Crystal, Space group, Method, Result
C8H30N4O24Sc2, P-1, r2SCAN+rVV10, electron band mass 12.00 m_e
CoFeS4, P2/m, hybrid DFT (HSE06), calculated band gap in one spin channel 2.45 eV
TiSnO4, I41md, DFT (r2SCAN), 3d-projected electron count per Ti site in the occupied bands 1.9; occupied Ti 3d band center relative to the valence band maximum -3.43 eV; 5s-projected electron count per Sn site in the occupied bands 0.6; occupied Sn 5s band center relative to the valence band maximum -6.72 eV; 5p-projected electron count per Sn site in the occupied bands 0.8; occupied Sn 5p band center relative to the valence band maximum -4.23 eV
La3Co4Ge4, C2/m, DFT (r2SCAN), N(E_F) 0.43 per eV per atom